Within r2SCAN-L, monoclinic P4Se2S3 [C2/c] (remark: doubtful) is found to have an extinction coefficient at 589 nm of 0.960.